First-principles data

CaMgSc (P4/nmm) | r2SCAN meta-GGA | volume of the unit cell 176.3 Å³ | number of formula units Z 2 | volume per atom 29.39 Å³